DFT results

Calculations on TaCo3 [I4/mmm] with r²SCAN yield a formation energy from the elements of -0.01 eV per atom.

With r²SCAN, we obtain for La$_{3}$Au$_{8}$In$_{3}$ [Immm] a formation energy from the elements of -0.68 eV per atom.

With rev-vdW-DF2, we obtain for Hf$_{2}$ZrVSe$_{8}$ [C2/m] a formation energy from the elements of -1.14 eV per atom.

With r²SCAN+rVV10, we obtain for MoAgAsS [P-6m2] a formation energy from the elements of -0.31 eV per atom.

Calculations on BaCuHgF$_{6}$ [C2] with r²SCAN yield a formation energy from the elements of -2.50 eV per atom.

With TM, we obtain for InCuSb$_{2}$ [Cmmm] a formation energy from the elements of 0.09 eV per atom.

Calculations on ordered GaP$_{0.5}$As$_{0.5}$ [Pmn2$_{1}$] with PBEsol yield a formation energy from the elements of -0.36 eV per atom.

With MACE-MPA-0 (machine-learned potential), we obtain for TaCo [Pm-3m] (remark: not the ground state) a formation energy from the elements of -0.10 eV per atom.

Calculations on CsCuCo$_{2}$Cl$_{8}$ [R-3] with r²SCAN+U+rVV10 yield a formation energy from the elements of -1.05 eV per atom.

With LDA, we obtain for TiTaSi [P4/nmm] (remark: doubtful: it includes the strain energy of another functional's geometry) a formation energy from the elements of -0.54 eV per atom.

Calculations on Pb$_{7}$SSe$_{5}$Te [R3m] with PBEsol yield a formation energy from the elements of -0.51 eV per atom.

Calculations on Sr$_{2}$MgGe$_{3}$ [Pnma] with r²SCAN yield a formation energy from the elements of -0.55 eV per atom.

Calculations on Ag$_{2}$HgSiSe$_{3}$Te [Cm] with N12 yield a formation energy from the elements of -0.18 eV per atom.

Calculations on Y$_{2}$PtGe [Amm2] with r²SCAN yield a formation energy from the elements of -1.19 eV per atom.

With SevenNet-0 (machine-learned potential), we obtain for Hf$_{3}$TiCr$_{2}$Si$_{4}$ [Amm2] a formation energy from the elements of -0.68 eV per atom.

Calculations on langasite-type Sr$_{3}$Fe$_{3}$SbSi$_{2}$O$_{14}$ with HSE06 yield a formation energy from the elements of -2.46 eV per atom.

With r²SCAN, we obtain for spinel magnesium orthogermanate a formation energy from the elements of -2.57 eV per atom.

With r²SCAN, we obtain for Li2YMnSe4 [P2/m] a formation energy from the elements of -1.44 eV per atom.

Calculations on Hg2NI [P63/mmc] with LDA (remark: doubtful: it includes the strain energy of another functional's geometry) yield a formation energy from the elements of 0.07 eV per atom.

Calculations on Sr$_{2}$AuO$_{2}$Br [R-3m] with PBEsol yield a formation energy from the elements of -2.08 eV per atom.

Calculations on Ruddlesden–Popper Sr$_{4}$Ti$_{3}$O$_{10}$ with r²SCAN yield a formation energy from the elements of -3.41 eV per atom.

With r²SCAN, we obtain for MnIr$_{3}$ [P6$_{3}$/mmc] (remark: not the ground state) a formation energy from the elements of -0.18 eV per atom.

Calculations on RuBi$_{4}$Cl$_{2}$ [I4/m] with r²SCAN+rVV10 yield a formation energy from the elements of -0.47 eV per atom.

With PET-MAD-S 1.6 (machine-learned potential), we obtain for Ti$_{2}$Pd$_{2}$In [P4/mbm] a formation energy from the elements of -0.55 eV per atom.